We ran PBEsol on cubic germanium diphosphide (Pa-3) (under an applied pressure of 8 GPa) and found that its lowest zone-centre optic mode frequency (negative when imaginary) is 87.03 cm-1. When holes in the valence band of tetragonal AlZnBS4 (I-4) is calculated with HSE06 + spin-orbit coupling, the thermoelectric power at room temperature and a carrier density of 1e+18 cm⁻³ is 672 μV K⁻¹, the thermoelectric power at room temperature and a carrier density of 1e+19 cm⁻³ is 474 μV K⁻¹, the thermoelectric power at room temperature and a carrier density of 1e+20 cm⁻³ is 282 μV K⁻¹ and the thermoelectric power at room temperature and a carrier density of 1e+21 cm⁻³ is 126 μV K⁻¹. When rhombohedral Au4IrRh3La8 (R-3m) is calculated with r2SCAN, the electronic density of states N(EF) with SO coupling is 0.43 per eV per atom. We ran r²SCAN+rVV10 with HSE06 band edges on a vacant P site (VP) in monoclinic Sn2Ba3P4 (P2_1/c) (Wyckoff site 4e at 0.07, 0.68, 0.2, growth conditions giving the lowest defect formation energy) (remark: further charges may be stable) and found that its energy of defect formation with the Fermi level at the gap centre is 0.62 eV. When monoclinic FeMgGe2O6 (C2/c) is calculated with Boltzmann equation in r²SCAN+U, the off-diagonal share of the phonon thermal conductivity at room temperature in an r2SCAN+U BTE calculation is 4.32 % and the average phonon linewidth-to-frequency ratio at room temperature from the Boltzmann transport equation with r2SCAN+U is 1.36 %. When Ag2ZrS3 (Cc) is calculated with r2SCAN, the 44 component of the elastic stiffness tensor in Voigt notation is 10.9 GPa, the 55 component of the elastic stiffness tensor in Voigt notation is 21.6 GPa, the 66 component of the elastic stiffness tensor in Voigt notation is 9.8 GPa, the 15 component of the elastic stiffness tensor in Voigt notation is 5.5 GPa, the 25 component of the elastic stiffness tensor in Voigt notation is 2.0 GPa and the 35 component of the elastic stiffness tensor in Voigt notation is 4.6 GPa. When a F atom occupying an O lattice site (FO) in orthorhombic caesium sulfate (4c site (0.44, 0.25, 0.59)) is calculated with DD-RSH-CAM, the transition level (+/-) above Ev is 5.84 eV and the transition level (+/-) below Ec is 4.08 eV. We ran r²SCAN+SOC on tetragonal Pt2V (I4/mmm) and found that its density of states within about 0.2 eV of the Fermi energy is 0.630 states/eV per atom and its mean carrier speed at the Fermi energy is 3.315 10⁵ m/s. We ran r²SCAN+rVV10 on RbS3 (P21/c) and found that its ΔE_hull is 7 meV per atom, its cohesive energy of the solid is 3.16 eV/atom and its calculated density is 2.62 g/cm3. When Ir2GaAl3 (Pmc21) is calculated with r2SCAN, the interband ε2 averaged over 800–2500 nm is 11. When a PbS(111)/La2O2Se(0001) stack is calculated with r²SCAN+rVV10, the interface separation energy is 0.399 J/m², the smallest cross-interface atomic separation is 3.12 Å and the interface dipole is 0.0988 eV. When tetragonal MgAg2GeSe4 (I-4) is calculated with HSE06, the theoretical lowest direct bandgap is 1.60 eV, the calculated density is 5.01 g/cm3 and the signed distance to the hull of all other phases (positive above) is -5 meV per atom. We ran r²SCAN+rVV10 on cubic Bi2Au (Pa-3) and found that its volume-specific absorption cross-section σ_abs/V of a small sphere in H₂O (400–700 nm) is 11 μm²/μm³ and its volume-specific absorption cross-section σ_abs/V of a small sphere in H₂O (700–1350 nm) is 3.0 μm²/μm³. When monoclinic AgSbH2Cl8 (C2/m) is calculated with r²SCAN+rVV10, the Pugh's ductility index (B/G) is 1.90, the speed of sound (longitudinal) is 2.69 km/s, the transverse speed of sound is 1.49 km/s, the average sound velocity is 1.66 km/s, the TD is 173 K and the minimum lattice thermal conductivity κ_min is 0.39 W/m-K. We ran r²SCAN+rVV10 on hexagonal Ni2La2I (P-6m2) and found that its ⟨V_Bader⟩(La) is 24.7 Å^3, its ⟨V_Bader⟩(Ni) is 18.5 Å^3 and its ⟨V_Bader⟩(I) is 41.4 Å^3. When cubic NbGaBa2O6 (Fm-3m) is calculated with RPA@r²SCAN, the E_form is -2.95 eV/atom.